Simulation summary

Q: What does r²SCAN give for PbTc(PO4)2 [C2/m, monoclinic]?
A: The energy above hull is 0.0 meV/atom, the cohesive energy is 5.31 eV/atom, the density is 5.17 g/cm³ and the formation energy with spin-orbit coupling is -2.062 eV/atom.